First-principles data

HSE06 run on Y2Tl3SbSe6 (No. 12) finished: calculated band-gap energy = 1.04 eV
PBEsol run on ordered Cd0.75Hg0.25SbAs0.25P0.75 (No. 8) finished: near-Fermi-level density of states (DOS, window half-width ≈ 0.4 eV) = 0.372 states/eV per atom, arithmetic mean of the Voigt and Reuss shear moduli = 16.30 GPa, Young's modulus (Voigt–Reuss–Hill average) = 43.60 GPa, maximum zone-centre vibrational frequency of the computational cell = 249.2 cm^-1, energy relative to the composition-weighted average of Cd3HgSb4As4 and Cd3HgSb4P4 in their R3m forms = 2.837 meV per atom, Poisson's ratio νH in the Hill approximation = 0.338
r2SCAN run on CuBSe2 (Pna21) finished: electron–LO-phonon coupling constant αe = 0.163, electron polaron binding energy = 7.6 meV, electron polaron effective mass = 0.56 m_e, dimensionless Fröhlich hole–phonon coupling constant = 0.156, polaronic binding energy of a hole = 7.2 meV, effective mass of the hole polaron = 0.47 m_e
r2SCAN+rVV10 run on Cs2RbUSe4 (P2/m) finished: electron effective mass me* along the b direction = 2.8 m_e, electron m* at 2° relative to [101] = 22 m_e
r2SCAN shifted to the HSE06 gap run on TcBaH9 (No. 194) finished: refractive index at 589 nm (E ⊥ c) = 1.98, c-axis refractive index at 589 nm = 2.04
r2SCAN run on Nb2CuO6 (No. 2), at 300 K finished: a-axis κph within one 100 nm crystallite = 7.1 W/m·K, intragranular κ_lat along the b axis (grain size 100 nm) = 6.1 W/m·K, κL ∥ c (within one 100 nm grain) = 4.7 W/m·K
r2SCAN+U+rVV10 run on TiInRb2I6 (No. 2) finished: energy above the convex hull = 43 meV per atom, ρ = 4.30 g/cm³, ΔEf with SOC = -1.121 eV/atom
r2SCAN+rVV10 run on C6H18FeHgN4Sb2Se5 (No. 2) finished: Vzz at the Fe nucleus = 19.2 ×10²¹ V/m², ηQ(Fe) = 0.31